Q: What does DFT-r2SCAN give for Bi1 K1 Se2 (space group R-3m)?
A: The net magnetic moment is 0.00 μB/formula unit.

Task: estimate the DFT-r2SCAN result for B2 Gd1 Ir3 (space group P6/mmm).
Answer: net magnetisation per formula unit 7.30 μB

Q: What does DFT-PBE give for Ni1 Pt1 Si2 V2 (space group R3m) (remark: another spin order may be lower)?
A: The net magnetisation per formula unit is 1.96 μB.

Q: What does DFT-r2SCAN give for Al6 Gd5 La1 O18 (space group P2$_1$/m) (remark: the magnetic order is undecided)?
A: The net moment is 0.00 μB/formula unit.

Task: estimate the PBE+U result for Mg4 Mn1 O5 (space group P3m1) (remark: another spin order may be lower).
Answer: total spin moment 5.0 μB per formula unit

Q: What does r2SCAN+rVV10 give for Mn1 P1 Rb1 (space group P4/nmm)?
A: The net moment per formula unit is 0.00 μB.

Task: estimate the DFT-r2SCAN result for α-AlF$_3$.
Answer: magnetic moment per formula unit 0.00 μB

Q: What does HSE06+D3 give for As1 Ge3 Li1 Te5 (space group R3m)?
A: The magnetic moment per formula unit is 0.00 μB.

Q: What does DFT-PBEsol give for Ca3 Pd1 Sr1 (space group P4/mmm)?
A: The net moment is 0.00 μB/formula unit.

Q: What does DFT-PBE give for Cs1 P1 Rh1 (space group P4/nmm)?
A: The total magnetic moment is 0.00 μB per formula unit.

Task: estimate the DFT-r2SCAN result for Ta3NbSi2 (space group Fmm2).
Answer: total magnetic moment per formula unit 0.00 μB

Q: What does DFT-r2SCAN give for Ru1 Zn4 Zr1 (space group F-43m)?
A: The total moment μ$_{tot}$ is 0.00 μB per formula unit.